First-principles data

Q: What does r2SCAN+rVV10 give for In31RhTe16S32 [P1, triclinic]?
A: The unit-cell volume (Z = 1) is 2466 Å³.